First-principles data

compound	space group	functional	mean linear thermal expansion coefficient at room temperature within the full quasi-harmonic approximation (r2SCAN) [ppm/°C]	fraction of the positive contribution to thermal expansion canceled by modes with negative Grüneisen parameters at room temperature (r2SCAN) [%]	ratio of lattice thermal conductivity to coefficient of linear thermal expansion at room temperature (r2SCAN) [MW/m]
Be₄SiO₆	C222	r2SCAN meta-GGA	4.8	0.00	18.78